Calculated properties

r2SCAN+rVV10 run on CuInTe2(110)/LaP(100), fit 2 finished: separation work = 0.790 J m-2, shortest nearest-neighbour distance across the interface = 2.23 angstrom, interfacial dipole energy = 1.18 eV